crystal	symmetry	functional	result
delta-Ho2Si2O7	Pnma	r²SCAN	mean phonon frequency ⟨ω⟩ for Ho atoms 134 cm^-1; mean phonon frequency ⟨ω⟩ for Si atoms 597 cm^-1; mean phonon frequency ⟨ω⟩ for O atoms 494 cm^-1
K2FeF5	Pnma	r²SCAN+U	mean phonon frequency ⟨ω⟩ for K atoms 123 cm^-1; mean phonon frequency ⟨ω⟩ for Fe atoms 284 cm^-1; mean phonon frequency ⟨ω⟩ for F atoms 261 cm^-1
NiFeSe4	P21/c	r²SCAN	mean phonon frequency ⟨ω⟩ for Ni atoms 169 cm^-1; mean phonon frequency ⟨ω⟩ for Fe atoms 241 cm^-1; mean phonon frequency ⟨ω⟩ for Se atoms 179 cm^-1
Sr8Fe2Ru2O13	C2/m	r²SCAN+U	mean phonon frequency ⟨ω⟩ for Sr atoms 141 cm^-1; mean phonon frequency ⟨ω⟩ for Fe atoms 268 cm^-1; mean phonon frequency ⟨ω⟩ for Ru atoms 203 cm^-1; mean phonon frequency ⟨ω⟩ for O atoms 368 cm^-1
Ti3InN	Pm-3m	r²SCAN	mean phonon frequency ⟨ω⟩ for Ti atoms 220 cm^-1; mean phonon frequency ⟨ω⟩ for In atoms 137 cm^-1; mean phonon frequency ⟨ω⟩ for N atoms 496 cm^-1
KSrBe2(BO3)2F	P63/m	r²SCAN	mean phonon frequency ⟨ω⟩ for K atoms 142 cm^-1; mean phonon frequency ⟨ω⟩ for Sr atoms 132 cm^-1; mean phonon frequency ⟨ω⟩ for Be atoms 671 cm^-1; mean phonon frequency ⟨ω⟩ for B atoms 916 cm^-1; mean phonon frequency ⟨ω⟩ for O atoms 509 cm^-1; mean phonon frequency ⟨ω⟩ for F atoms 288 cm^-1
CsKNa2Li12Si4O16	I4/m	r²SCAN	mean phonon frequency ⟨ω⟩ for Cs atoms 80 cm^-1; mean phonon frequency ⟨ω⟩ for K atoms 160 cm^-1; mean phonon frequency ⟨ω⟩ for Na atoms 182 cm^-1; mean phonon frequency ⟨ω⟩ for Li atoms 414 cm^-1; mean phonon frequency ⟨ω⟩ for Si atoms 586 cm^-1; mean phonon frequency ⟨ω⟩ for O atoms 455 cm^-1
BaGa12O19	P63mc	r²SCAN	mean phonon frequency ⟨ω⟩ for Ba atoms 114 cm^-1; mean phonon frequency ⟨ω⟩ for Ga atoms 240 cm^-1; mean phonon frequency ⟨ω⟩ for O atoms 477 cm^-1
Ba3Y2F12	P4/mbm	r²SCAN	mean phonon frequency ⟨ω⟩ for Ba atoms 96 cm^-1; mean phonon frequency ⟨ω⟩ for Y atoms 205 cm^-1; mean phonon frequency ⟨ω⟩ for F atoms 255 cm^-1
MgFeGaO4	Imma	r²SCAN+U	mean phonon frequency ⟨ω⟩ for Mg atoms 347 cm^-1; mean phonon frequency ⟨ω⟩ for Fe atoms 257 cm^-1; mean phonon frequency ⟨ω⟩ for Ga atoms 230 cm^-1; mean phonon frequency ⟨ω⟩ for O atoms 457 cm^-1
CsSmCdSe3	Cmcm	r²SCAN+rVV10	mean phonon frequency ⟨ω⟩ for Cs atoms 54 cm^-1; mean phonon frequency ⟨ω⟩ for Sm atoms 99 cm^-1; mean phonon frequency ⟨ω⟩ for Cd atoms 108 cm^-1; mean phonon frequency ⟨ω⟩ for Se atoms 133 cm^-1
Ag2MgSiSe3S	Cm	r²SCAN	mean phonon frequency ⟨ω⟩ for Ag atoms 71 cm^-1; mean phonon frequency ⟨ω⟩ for Mg atoms 228 cm^-1; mean phonon frequency ⟨ω⟩ for Si atoms 359 cm^-1; mean phonon frequency ⟨ω⟩ for Se atoms 147 cm^-1; mean phonon frequency ⟨ω⟩ for S atoms 255 cm^-1
Sr2PdF6	Cmce	r²SCAN	mean phonon frequency ⟨ω⟩ for Sr atoms 145 cm^-1; mean phonon frequency ⟨ω⟩ for Pd atoms 189 cm^-1; mean phonon frequency ⟨ω⟩ for F atoms 274 cm^-1
Rb2CaEuSb2	P-4m2	r²SCAN+rVV10	mean phonon frequency ⟨ω⟩ for Rb atoms 56 cm^-1; mean phonon frequency ⟨ω⟩ for Ca atoms 157 cm^-1; mean phonon frequency ⟨ω⟩ for Eu atoms 86 cm^-1; mean phonon frequency ⟨ω⟩ for Sb atoms 88 cm^-1
fluorite-type PtGa2	-	r²SCAN	mean phonon frequency ⟨ω⟩ for Pt atoms 96 cm^-1; mean phonon frequency ⟨ω⟩ for Ga atoms 150 cm^-1
BiInO3	R-3	r²SCAN	mean phonon frequency ⟨ω⟩ for Bi atoms 103 cm^-1; mean phonon frequency ⟨ω⟩ for In atoms 165 cm^-1; mean phonon frequency ⟨ω⟩ for O atoms 360 cm^-1
Rh2UO6	P42/mnm	r²SCAN	mean phonon frequency ⟨ω⟩ for Rh atoms 246 cm^-1; mean phonon frequency ⟨ω⟩ for U atoms 157 cm^-1; mean phonon frequency ⟨ω⟩ for O atoms 450 cm^-1
Ca4SnS5	I4	r²SCAN	mean phonon frequency ⟨ω⟩ for Ca atoms 179 cm^-1; mean phonon frequency ⟨ω⟩ for Sn atoms 88 cm^-1; mean phonon frequency ⟨ω⟩ for S atoms 200 cm^-1
K6Pb2O5	P-1	r²SCAN	mean phonon frequency ⟨ω⟩ for K atoms 130 cm^-1; mean phonon frequency ⟨ω⟩ for Pb atoms 92 cm^-1; mean phonon frequency ⟨ω⟩ for O atoms 310 cm^-1
stannite-type CuZn2GaS4	-	r²SCAN	mean phonon frequency ⟨ω⟩ for Cu atoms 117 cm^-1; mean phonon frequency ⟨ω⟩ for Zn atoms 150 cm^-1; mean phonon frequency ⟨ω⟩ for Ga atoms 184 cm^-1; mean phonon frequency ⟨ω⟩ for S atoms 282 cm^-1
SrTi2O5	Cmcm	r²SCAN	mean phonon frequency ⟨ω⟩ for Sr atoms 139 cm^-1; mean phonon frequency ⟨ω⟩ for Ti atoms 289 cm^-1; mean phonon frequency ⟨ω⟩ for O atoms 421 cm^-1
ScAs3O9	Cc	r²SCAN	mean phonon frequency ⟨ω⟩ for Sc atoms 277 cm^-1; mean phonon frequency ⟨ω⟩ for As atoms 325 cm^-1; mean phonon frequency ⟨ω⟩ for O atoms 462 cm^-1
GaSiAsS	P3m1	r²SCAN+rVV10	mean phonon frequency ⟨ω⟩ for Ga atoms 173 cm^-1; mean phonon frequency ⟨ω⟩ for Si atoms 346 cm^-1; mean phonon frequency ⟨ω⟩ for As atoms 172 cm^-1; mean phonon frequency ⟨ω⟩ for S atoms 258 cm^-1
Ba(AsF6)2	P1	r²SCAN+rVV10	mean phonon frequency ⟨ω⟩ for Ba atoms 95 cm^-1; mean phonon frequency ⟨ω⟩ for As atoms 346 cm^-1; mean phonon frequency ⟨ω⟩ for F atoms 351 cm^-1